DFT results

As measured, YLaO3 (Pnma) has a linear thermal expansion coefficient of 11.1 10⁻⁶/K (doped with 10 mol% Sr, dry air, dilatometry). orthorhombic YLaO$_{3}$ was studied in fully quasi-harmonic phonons in HSE06 (with r²SCAN's k-mesh correction), where its average linear thermal expansion coefficient at 300 K (HSE06, full QHA) equals 7.5 ppm/K.
Experimentally, NiSi (Pnma) has a linear thermal expansion coefficient of 12 10⁻⁶/K (approximate average for polycrystalline thin film). Within fully quasi-harmonic phonons in HSE06 (with r²SCAN's k-mesh correction), orthorhombic NiSi (space group No. 62) is found to have an average linear thermal expansion coefficient at 300 K (HSE06, full QHA) of 9.8 ppm/K.